Computed values

cesium silver bismuth chloride double perovskite (Fm-3m) by DFT (r2SCAN) -> volume of the unit cell 1261 Å³, number of formula units Z 4
InAl3P4 (Amm2) by DFT (r2SCAN) -> volume of the unit cell (16 atoms) 347.9 Å³, volume per atom 21.75 Å³
LiAgCS3 (Cc) by revPBE -> volume of the unit cell (Z = 4) 493.7 Å³, volume per atom 20.57 Å³
NbFeNiAs (P2_1) by r²SCAN+rVV10 -> volume of the unit cell 217.1 Å³, number of atoms in the cell 16